MnNi6As (space group P4/mmm) by r²SCAN -> EFG V$_{zz}$ (Mn) -0.78 ×10²¹ V/m², η of the EFG at Mn 0.00, magnitude of C$_Q$(Mn) 6.21 MHz, highest NQR transition frequency for Mn 1.86 MHz, EFG V$_{zz}$ (As) -1.76 ×10²¹ V/m², η of the EFG at As 0.00
V$_5$SiC$_2$ (space group I4/mcm, no. 140), (101) facet, V-terminated, with V and C beneath and, on the other side, V-terminated, with C beneath by r²SCAN -> mean surface energy γ 3.21 J/m2, half the trace of the mean surface stress tensor (tensile positive) 2.0 N/m